Computed values

## Ca4AlAs (space group P4/mmm)
HSE06 results
calculated bandgap energy: 0.00 eV

## Ba2 Cr2 Cs1 H11 (space group I4/mmm)
HSE06 results
calculated bandgap energy: 4.57 eV

## Co6 Nb1 Ti1 (space group P-6m2), point defect Nb(Co)⁰ (site 1 of 2), calculated in a cell of 24 atoms
HSE06 results
DOS near EF (about ±0.4 eV): 0.509 states/eV per atom

## Al2 As2 Cs2 O7 (space group Imm2), (010) face, top layer half a layer of Cs₂O, then AlO
r2SCAN results
calculated surface band gap: 2.81 eV

## Ga2 Mn1 Rh4 Zn1 (space group P4/mmm)
r2SCAN results
main component Vzz of the EFG tensor at Zn: -0.02 ×10²¹ V/m²

## MgZn3S3Se (space group Amm2), -2% biaxial strain in the (001) plane
r2SCAN results
distance from Se to its farthest first-shell neighbor: 2.446 Å
relative change in the (001) interplanar spacing: 2.427 %

## MgZnTe2 (space group P3m1)
r²SCAN+rVV10 results
band gap pressure coefficient: 77.2 meV/GPa
calculated hydrostatic deformation potential of the gap (dE_g/dlnV): -3.38 eV
calculated rate of change of the minimum vertical gap with the natural logarithm of volume: -3.38 eV
bulk modulus (K): 43.8 GPa

## Cr1 Ni12 Ti3 (space group P4/mmm)
r2SCAN results
electronic DOS at the Fermi energy: 0.57 per eV per atom